[r2SCAN] monoclinic Cs2Ni2US4 (C2/m, monoclinic): spin polarisation at Fermi level = -100 %
[r2SCAN+rVV10] trigonal RbAgTiCl6 (P312, trigonal): volume = 29.4 Å³/atom
[r2SCAN] Cu2InBSe4 (I-4), (101) surface, ending in Cu over Se, from the bulk band edges: surface ionization energy = 5.13 eV
[r2SCAN, with independent particles] ScRu2Al (Fm-3m): film's extinction coefficient k at 193 nm = 2.39, film's refractive index n at 193 nm = 1.26, thickness for an optical density of 3 at 193 nm = 46 nm
[PBEsol] trigonal Ti5Ni7 (P-3m1, trigonal), (10-10) slab, 8.2 Å film: surface energy = 2.38 J/m2
[r2SCAN+rVV10 shifted to the HSE06 gap] tetragonal Cs2YbIBrCl2 (I4mm, tetragonal): onset of direct absorption at 1 per μm = 3.42 eV, computed onset above band gap = 0.26 eV, onset of direct absorption at 10 per μm = 4.06 eV, direct absorption at 589 nm = 0.00 per μm, efficiency of an ideal solar cell 0.5 μm thick by direct absorption = 1.7 %
[r2SCAN] La3Ir0.5Sb0.5O7 (Cmcm, orthorhombic), randomly substituted solid solution: mean nearest neighbour distances (Ir–O) = 1.99 Å, mean nearest neighbour distances (Sb–O) = 2.00 Å
[r2SCAN] monoclinic MoCr2Pt8 (C2/m, monoclinic): mean Bader basin volume (Mo) = 12.1 Å³, mean Bader basin volume (Cr) = 9.8 Å³, mean Bader basin volume (Pt) = 16.6 Å³
[r2SCAN+rVV10] hexagonal VTe2 (vanadium ditelluride) (P6_3/mmc, hexagonal): energy above hull = 123 meV/atom, cohesive energy = 3.74 eV/atom, density = 6.60 g/cm³, formation energy with spin-orbit coupling = -0.420 eV/atom
[r2SCAN] monoclinic RbErP2O7 (P2_1/c, monoclinic): mean Bader basin volume (Rb) = 27.6 Å³, mean Bader basin volume (Er) = 12.8 Å³, mean Bader basin volume (P) = 2.8 Å³, mean Bader basin volume (O) = 17.4 Å³
[r2SCAN] Sc2CoSn2 (C2/m): largest spin moment within a sphere = 0.94 μB
[r2SCAN+rVV10] monoclinic VSe2 (vanadium diselenide) (P2_1/m, monoclinic): states at the Fermi level per eV per atom of its element (V 3d) = 0.58, states at the Fermi level per eV per atom of its element (Se 4p) = 0.13
[r2SCAN+rVV10] monoclinic Rb4Sr2TiAs4 (Cc, monoclinic): formation energy = -0.93 eV/atom
[HSE06] rhombohedral TlLuSe2 (R-3m, rhombohedral), (10-14) slab, top layer Se, then TlLu, from the bulk band edges: surface ionization energy = 4.22 eV
[PBEsol+DMFT] Co3ZnC (Pm-3m): largest lasting moment of a d shell in the paramagnet = 0.376 μB, largest instantaneous moment of a d shell = 1.440 μB
[r2SCAN+U] triclinic Fe2InSnO6 (P1, triclinic), at 600 K: cubic forces at classical thermal displacements percent of harmonic = 23, four phonon percent of heat carrying phonons scattering = 8, tunnelling percent of conductivity = 15
[r2SCAN] LaGdHf2O7 (Imma), Gd and La on each other's sites, charge: 0: energy to exchange two nearby atoms = -0.03 eV
[r2SCAN] orthorhombic Ca2SnO4 (calcium orthostannate) (Pbca, orthorhombic), (1 1 0) slab: surface energy = 1.25 J/m2
[HSE06] monoclinic Sm2O3 (samarium oxide) (C2/m, monoclinic) (remark: 4f levels left out): computed band gap = 5.26 eV; vs experiment: Sm2O3 (B-form, C2/m): optical gap = 5.04 eV (film, 298 K, UV absorption edge)
[r2SCAN] trigonal Ti2C (dititanium carbide) (P-3m1, trigonal) (remark: metallic, and in good metals electrons carry most of the heat): electronic thermal conductivity by Wiedemann Franz at 300 K (PBEsol) = 34 W/(m K), bulk over shear modulus = 2.67, longitudinal sound speed = 6.93 km/s, transverse sound speed = 3.47 km/s, mean sound speed = 3.89 km/s, Debye temperature = 489 K, minimum lattice thermal conductivity = 1.4 W/(m K)
[PBEsol + spin-orbit coupling] antiperovskite Sc3SnC: plasma energy = 3.0 eV, root mean square Fermi speed = 0.35 ×10⁶ m/s, states of both spins at Fermi level = 0.51 per eV per atom, electron phonon coupling lambda = 0.17, transport electron phonon coupling = 0.20, phonon energy below which half of the transport coupling lies = 27 meV
[r2SCAN] orthorhombic Nb5Mn (Cmmm, orthorhombic): lattice constant a = 4.638 Å, lattice constant b = 13.49 Å, lattice constant c = 3.209 Å, density = 8.593 g/cm³, mean distance to the nearest neighbour = 2.699 Å, mean distance from Nb to its 14 nearest neighbours = 2.985 Å
[r2SCAN] delafossite copper scandium oxide (R-3m, rhombohedral): density = 4.59 g/cm³, energy above competing phases = 12 meV/atom, cohesive energy = 5.99 eV/atom
[rVV10] monoclinic GaBNP (C2/m, monoclinic), two-dimensional crystal, 2 layers: surface ionization energy = 5.51 eV